TiTaMoAl in #99, (110) face, 6.9 Å film
functional: PBEsol
γ_surf: 2.44 J/m²

AgBO2 in Cc, Cd on Ag's site, in equilibrium with the phases into which the crystal would decompose
functional: r2SCAN with HSE06 band edges
formation energy for E_F in the middle of the band gap: 2.10 eV